Formula & Space group & Theory & Result \\
\hline
La$_{2}$MnVO$_{6}$ & P2$_{1}$/c & r²SCAN+U & 300 K effective density of valence-band states N$_{V}$ 2.7e+19 cm⁻³; spacing between the uppermost valence band and the next one of like spin 0.01 eV; depth of the opposite-spin valence-band top below the VBM 2.11 eV \\
Fr$_{5}$OsO$_{6}$ & C2/m & r2SCAN & 300 K effective density of valence-band states N$_{V}$ 3.5e+20 cm⁻³; spacing between the uppermost valence band and the next one of like spin 1.68 eV; depth of the opposite-spin valence-band top below the VBM 1.49 eV \\
Tl$_{2}$MnTi$_{2}$Se$_{6}$ & C2/m & r²SCAN+rVV10 & 300 K effective density of valence-band states N$_{V}$ 2.4e+19 cm⁻³; spacing between the uppermost valence band and the next one of like spin 0.07 eV; depth of the opposite-spin valence-band top below the VBM 0.07 eV \\
LiNp$_{4}$O$_{12}$ & P-1 & r2SCAN & 300 K effective density of valence-band states N$_{V}$ 1.1e+21 cm⁻³; spacing between the uppermost valence band and the next one of like spin 0.15 eV; depth of the opposite-spin valence-band top below the VBM 0.62 eV \\
NaGdCr$_{2}$O$_{8}$ & I-4m2 & r2SCAN & 300 K effective density of valence-band states N$_{V}$ 3.7e+20 cm⁻³; spacing between the uppermost valence band and the next one of like spin 0.03 eV; depth of the opposite-spin valence-band top below the VBM 0.01 eV \\
V3Sb(PO4)4 & Pm & r²SCAN+U & 300 K effective density of valence-band states N$_{V}$ 4.2e+20 cm⁻³; spacing between the uppermost valence band and the next one of like spin 0.07 eV; depth of the opposite-spin valence-band top below the VBM 0.87 eV \\
Cs$_{2}$TlTiCl$_{6}$ & P-1 & r²SCAN+U+rVV10 & 300 K effective density of valence-band states N$_{V}$ 1.9e+20 cm⁻³; spacing between the uppermost valence band and the next one of like spin 1.04 eV; depth of the opposite-spin valence-band top below the VBM 1.10 eV \\
Gd$_{2}$PuO$_{6}$ & P-3m1 & r2SCAN & 300 K effective density of valence-band states N$_{V}$ 7.6e+19 cm⁻³; spacing between the uppermost valence band and the next one of like spin 0.66 eV; depth of the opposite-spin valence-band top below the VBM 0.83 eV \\
Cs3Na3MnCl8 & R-3m & r²SCAN+U+rVV10 & 300 K effective density of valence-band states N$_{V}$ 1.2e+21 cm⁻³; spacing between the uppermost valence band and the next one of like spin 0.00 eV; depth of the opposite-spin valence-band top below the VBM 0.90 eV \\
Nb3Si(PO4)6 & R3 & r2SCAN & 300 K effective density of valence-band states N$_{V}$ 2.2e+20 cm⁻³ \\
Sc$_{6}$PuO$_{12}$ & R-3 & r2SCAN & 300 K effective density of valence-band states N$_{V}$ 7.5e+20 cm⁻³; spacing between the uppermost valence band and the next one of like spin 0.66 eV; depth of the opposite-spin valence-band top below the VBM 0.97 eV \\
CsLiPuBr$_{6}$ & P-31c & r²SCAN+rVV10 & 300 K effective density of valence-band states N$_{V}$ 1.5e+20 cm⁻³; spacing between the uppermost valence band and the next one of like spin 0.00 eV; depth of the opposite-spin valence-band top below the VBM 0.43 eV \\